[MACE-MPA-0 (machine-learned potential)] rhombohedral ZrSi₆C₇ [R3m, no. 160]: unit-cell volume (hexagonal axes, 42 atoms) = 476.6 Å³, volume per atom = 11.35 Å³
[PBEsol] tetragonal SrAgAs [I4₁md, no. 109]: volume of the unit cell = 296.0 Å³, number of atoms in the cell = 12
[SCAN] rhombohedral YPd₂Al [R-3m, no. 166]: volume of the conventional unit cell (hexagonal axes, 12 atoms) = 223.5 Å³
[LDA] Zn7Sb [P-6m2]: volume of the conventional unit cell = 128.8 Å³, number of atoms in the cell = 8, volume per atom = 16.09 Å³
[r2SCAN] cubic BiPtS [P2₁3, no. 198]: unit cell volume (12 atoms) = 256.4 Å³
[SevenNet-l3i5 (machine-learned potential)] trigonal Cd₆SeSTe₄ [P3, no. 143]: unit-cell volume = 402.0 Å³, number of atoms in the cell = 12, volume per atom = 33.50 Å³
[r2SCAN] Mg2Al2O5 [P21]: unit cell volume (Z = 2) = 222.7 Å³, volume per atom = 12.37 Å³
[r2SCAN+D3] tetragonal dicobalt boride [I4/mcm, no. 140]: unit-cell volume = 101.9 Å³, number of formula units Z = 4